First-principles data

Formula & Symmetry & Functional & Remark & Result \\
\hline
Hf4C3 & R-3m & MACE-MPA-0 (machine-learned potential) & - & volume of the unit cell (hexagonal axes, 21 atoms) 301.1 Å³ \\
TiPdGe & P-6m2 & PET-OMat-S (machine-learned potential) & - & volume of the unit cell (Z = 1) 46.89 Å³; volume per atom 15.63 Å³ \\
CaSrTi2O6 & Amm2 & DFT (PBEsol) & - & volume of the unit cell (20 atoms) 233.6 Å³ \\
PtGa4 & Ccce & DFT (r2SCAN) & doubtful: this method may have relaxed the cell to another structure than the given one & volume of the unit cell (20 atoms) 365.1 Å³ \\
Hf2FeCo2 & Immm & DFT (PBEsol) & - & volume of the unit cell 144.7 Å³; number of atoms in the cell 10; volume per atom 14.47 Å³ \\
tantalum tungsten nitride (TaW2N3) & P4/mmm & DFT (r2SCAN) & - & volume of the unit cell (6 atoms) 70.98 Å³; volume per atom 11.83 Å³ \\
Tl4TeS & C2/c & r2SCAN+rVV10 & - & volume of the unit cell 746.2 Å³; number of formula units Z 4; volume per atom 31.09 Å³ \\
alpha-ThSi2-type LaSi2 & - & DFT (r2SCAN) & - & volume of the unit cell (Z = 4) 262.3 Å³ \\
KZnBi & P63/mmc & r2SCAN+rVV10 & - & volume of the unit cell 195.6 Å³; number of atoms in the cell 6 \\
barium platinum chloride (Ba4Pt2Cl) & R-3m & r2SCAN+rVV10 & - & volume of the unit cell (hexagonal axes) 795.7 Å³; number of atoms in the cell 21 \\
scandium silicide (ScSi2) & P6/mmm & DFT (PBEsol) & - & volume of the unit cell (3 atoms) 49.43 Å³; volume per atom 16.48 Å³ \\
Cu2HgSnSeS3 & Cm & hybrid DFT (HSE06) & - & volume of the unit cell 358.2 Å³; number of atoms in the cell 16; volume per atom 22.39 Å³ \\
Li2Pd7Pt5Cd2 & I-42m & DFT (PBEsol) & - & volume of the unit cell (Z = 2) 472.0 Å³; volume per atom 14.75 Å³ \\
CuAl2-type Zr2Ni & - & r2SCAN+rVV10 & - & volume of the unit cell 217.4 Å³; number of atoms in the cell 12; volume per atom 18.12 Å³ \\
Cu2(NH3)4SO4 & I-4 & r2SCAN+U & - & volume of the unit cell (Z = 2) 447.1 Å³ \\
intermetallic Sc8Ir4ZnIn & C2/m & PET-OMat-S (machine-learned potential) & - & volume of the unit cell (Z = 2) 554.1 Å³ \\
GeZrO3 & R3m & MACE-MPA-0 (machine-learned potential) & - & volume of the unit cell (hexagonal axes, 15 atoms) 227.1 Å³; volume per atom 15.14 Å³ \\
Al2GaB3N3P3 & P-62m & DFT-LDA & - & volume of the unit cell 171.1 Å³; number of atoms in the cell 12 \\
LiCaC2N & R3m & r2SCAN+rVV10 & - & volume of the unit cell (hexagonal axes, 15 atoms) 188.8 Å³ \\
Sr2Sc2(B2O5)(BO3)2 & P-1 & r2SCAN+rVV10 & - & volume of the unit cell 217.9 Å³; number of formula units Z 1 \\
Ti4Ni4GeSi3 & Pm & DFT (PBEsol) & - & volume of the unit cell 155.8 Å³; number of formula units Z 1 \\
Hf5Nb & Pmm2 & DFT (PBEsol) & - & volume of the unit cell 124.4 Å³; number of formula units Z 1 \\
BaPbSn2O6 & Amm2 & DFT (PBE) & - & volume of the unit cell (Z = 2) 287.5 Å³ \\
MgTiN2 & R-3m & rev-vdW-DF2 & - & volume of the unit cell (hexagonal axes) 117.6 Å³; number of atoms in the cell 12 \\
intermetallic TaNbMo2 & Cmm2 & MACE-MPA-0 (machine-learned potential) & - & volume of the unit cell 135.6 Å³; number of formula units Z 2; volume per atom 16.95 Å³ \\
dysprosium erbium lead boride (Dy3Er3Pb2B2) & R-3m & DFT (r2SCAN) & - & volume of the unit cell (hexagonal axes) 745.5 Å³; number of atoms in the cell 30; volume per atom 24.85 Å³ \\
barium titanium tin oxide (Ba2TiSnO6) & P4/mmm & rigid-ion Morse (force field) & - & volume of the unit cell 134.2 Å³; number of atoms in the cell 10 \\
Pb3SnS2Se2 & Cmmm & PBE0+SOC & - & volume of the unit cell 438.3 Å³; number of formula units Z 2 \\
indium scandium nitride (InScN2) & I-42d & PET-MAD-S 1.6+D3(BJ) (machine-learned potential) & - & volume of the unit cell 239.3 Å³; number of formula units Z 4 \\
rock salt BaS & Fm-3m & DFT (PBEsol) & - & volume of the unit cell 253.8 Å³; number of formula units Z 4 \\
lithium zirconium chloride (Li2ZrCl6) & R-3 & rVV10 & - & volume of the unit cell (hexagonal axes) 606.1 Å³; number of atoms in the cell 27 \\
C15 KBi2 & - & DFT (r2SCAN) & - & volume of the unit cell 863.8 Å³; number of formula units Z 8 \\